When O6 Sc1 Ti3 in R3 is calculated with r²SCAN, the unit-cell volume (hexagonal axes) is 323.7 Å³, the number of formula units Z is 3 and the volume per atom is 10.79 Å³.
We ran r²SCAN on C2 Si1 Th1 in P2₁2₁2₁ and found that its unit-cell volume is 224.2 Å³, its number of formula units Z is 4 and its volume per atom is 14.01 Å³.
When Cs3NpCl6 in C2/m is calculated with r2SCAN+rVV10, the unit-cell volume is 770.2 Å³ and the number of atoms in the cell is 20.
We ran r²SCAN on K1 N30 W19 in P6̄ and found that its unit-cell volume is 585.0 Å³, its number of formula units Z is 1 and its volume per atom is 11.70 Å³.
When Nb3 O10 V1 in P1 is calculated with r²SCAN, the unit-cell volume (Z = 1) is 162.6 Å³.
When Ca1 Cd4 Sb4 Sr1 in P3̄m1 is calculated with MACE-MPA-0 (machine-learned potential), the unit-cell volume is 305.4 Å³, the number of atoms in the cell is 10 and the volume per atom is 30.54 Å³.
We ran optB88-vdW on B1 Zr2 in C2/m and found that its unit-cell volume is 202.2 Å³ and its number of formula units Z is 4.
When Au4 Cd2 Ce1 in I4/mmm is calculated with r²SCAN, the unit-cell volume (Z = 2) is 287.4 Å³ and the volume per atom is 20.53 Å³.
When Co2 Ir1 Ru3 Ti2 in Pmm2 is calculated with PBEsol, the unit-cell volume is 103.5 Å³ and the number of formula units Z is 1.
We ran r²SCAN on Ac1 Pt2 Si2 in C2/m and found that its unit-cell volume (20 atoms) is 389.4 Å³.
When Cs2LiLuCl6 in Fm-3m is calculated with r²SCAN, the unit-cell volume is 1130 Å³ and the number of formula units Z is 4.
When SrLaAsS in R3m is calculated with r²SCAN, the unit-cell volume (hexagonal axes, Z = 3) is 348.6 Å³.
We ran PET-OMat-S (machine-learned potential) on C1 Rh2 Ru1 Y1 in P4/mmm and found that its unit-cell volume (5 atoms) is 72.10 Å³.
We ran r²SCAN on Hg4 Ra1 in I4/mmm and found that its unit-cell volume is 302.6 Å³ and its number of atoms in the cell is 10.
When Ni2 Pd1 Si4 Ti1 in Pm is calculated with PBEsol, the unit-cell volume (Z = 1) is 105.7 Å³.
When Co2 Zr1 in Fd3̄m is calculated with PBEsol, the unit-cell volume is 314.2 Å³ and the number of atoms in the cell is 24.
We ran PBEsol on Al2 Ni1 Pt1 in P4/mmm and found that its unit-cell volume (4 atoms) is 52.09 Å³.
We ran SevenNet-0 (machine-learned potential) on La3Ti2N6 in I4/mmm and found that its unit-cell volume (22 atoms) is 322.6 Å³.
We ran PBEsol on C2 Ge1 Si11 in R3m and found that its unit-cell volume (hexagonal axes) is 724.8 Å³, its number of formula units Z is 3 and its volume per atom is 17.26 Å³.
When strontium titanate in Imma is calculated with PET-OMat-S (machine-learned potential), the unit-cell volume is 244.8 Å³ and the number of atoms in the cell is 20.
When S3 Se1 W2 in P3m1 is calculated with PBE+rVV10L, the unit-cell volume is 113.5 Å³, the number of atoms in the cell is 6 and the volume per atom is 18.91 Å³.
When Mg1 S1 Se2 Zn2 in Immm is calculated with PET-MAD-S 1.6 (machine-learned potential), the unit-cell volume is 222.0 Å³, the number of formula units Z is 2 and the volume per atom is 18.50 Å³.
We ran r²SCAN on Be1 K1 Nb1 O4 in Pna2₁ and found that its unit-cell volume is 423.6 Å³ and its number of atoms in the cell is 28.
We ran MACE-MPA-0+D3(BJ) (machine-learned potential) on S1 Sc8 Se6 Te5 in Pm and found that its unit-cell volume is 500.5 Å³ and its number of atoms in the cell is 20.
When Cd1 Hg4 S1 Te4 in Imm2 is calculated with r²SCAN, the unit-cell volume is 668.2 Å³ and the number of formula units Z is 2.
When WC-type VN in P-6m2 is calculated with PBEsol, the unit-cell volume is 16.68 Å³ and the number of atoms in the cell is 2.
We ran r2SCAN+U on Co5 Na3 O10 in Cm and found that its unit-cell volume is 377.3 Å³ and its number of formula units Z is 2.
We ran PBEsol on wurtzite beryllium oxide in P6₃mc and found that its unit-cell volume (Z = 2) is 27.46 Å³.
When Bi1 Sc1 Zn1 in I4/mmm is calculated with PBEsol, the unit-cell volume (12 atoms) is 269.0 Å³.
When Ga1 Rh2 Zn1 in P4/mmm is calculated with r²SCAN, the unit-cell volume (4 atoms) is 53.44 Å³.
We ran LDA on Cd2WGeO6 in R3 and found that its unit-cell volume (hexagonal axes) is 367.5 Å³ and its number of formula units Z is 3.
We ran r²SCAN on Ge5 N8 Si1 in Pm and found that its unit-cell volume (14 atoms) is 168.2 Å³ and its volume per atom is 12.02 Å³.